compound; space group; case; theory; remark; result
monoclinic Al₃AsInP₃; No. 8; neutral missing arsenic atom, supercell of 48 atoms; r2SCAN meta-GGA; -; "net spin magnetic moment per cell 1 μB; maximum spin magnetic moment on a single atom 0.093 μB"
wurtzite SeZn; -; tantalum replacing zinc, 1-in-24 replacement; DFT-LDA; doubtful: the moment doesn't fit the electron count, so bands are partly filled on this k-mesh; "net spin magnetic moment per cell 1.398 μB; maximum spin magnetic moment on a single atom 0.804 μB"
Ca2In4O7N; P1; middle pair; DFT (PBEsol); -; "net spin magnetic moment per cell 2 μB; maximum spin magnetic moment on a single atom 0.653 μB; pair interaction energy E_int (negative values indicate attraction) -0.032 eV"
cubic H₆KRhSr; No. 216; platinum replacing rhodium, 1-in-8 replacement; r2SCAN+D3(BJ)-ATM; doubtful: the moment doesn't fit the electron count, so bands are partly filled on this k-mesh; "net spin magnetic moment per cell 0.778 μB; maximum spin magnetic moment on a single atom 0.061 μB"
tetragonal Br₅Cs₂ITh; No. 107; strontium replacing cesium, 1-in-8 replacement; r2SCAN meta-GGA; -; "net spin magnetic moment per cell 1 μB; maximum spin magnetic moment on a single atom 0.255 μB"
H2MnPCO6; C2/m; Si substituting for P, 1 in 4; r2SCAN+rVV10; -; "net spin magnetic moment per cell 19 μB; maximum spin magnetic moment on a single atom 4.300 μB"
trigonal Cu₂PtC₆N₈H₆; No. 164; zinc replacing copper, 1-in-6 replacement; rVV10; doubtful: the cell isn't fully relaxed; "net spin magnetic moment per cell 1 μB; maximum spin magnetic moment on a single atom 0.134 μB"
Ni5SiSe2; -; neutral Ni-on-Se antisite in a sheet, 32-atom cell; r2SCAN meta-GGA; doubtful: the moment doesn't fit the electron count, so bands are partly filled on this k-mesh; "net spin magnetic moment per cell 5.207 μB; maximum spin magnetic moment on a single atom 1.013 μB"
cubic N₂W; No. 227; tantalum replacing tungsten, 1-in-8 replacement; DFT-LDA; doubtful; "net spin magnetic moment per cell 0.001 μB; maximum spin magnetic moment on a single atom 0.000 μB"
orthorhombic MgN₂Si; -; gold replacing silicon, 12.5% Au-doped; PBEsol+SOC; -; "net spin magnetic moment per cell 2.926 μB; maximum spin magnetic moment on a single atom 0.724 μB; magnitude of the largest atomic orbital magnetic moment 0.195 μB"
Ba3As2P; P-62m; neutral Ba vacancy (site 1 of 2), 36-atom cell; rev-vdW-DF2; doubtful: the moment doesn't fit the electron count, so bands are partly filled on this k-mesh; "net spin magnetic moment per cell 1.696 μB; maximum spin magnetic moment on a single atom 0.116 μB"
monoclinic La₂NiO₆Pt; No. 12; copper replacing nickel, 1-in-4 replacement; r2SCAN+rVV10; not the ground state; "net spin magnetic moment per cell 7 μB; maximum spin magnetic moment on a single atom 1.614 μB"